Simulation summary

Compound	Space group	Method	Formation energy [eV per atom]
Ag2Ni2SbO6	C2/m	r2SCAN+U	-1.04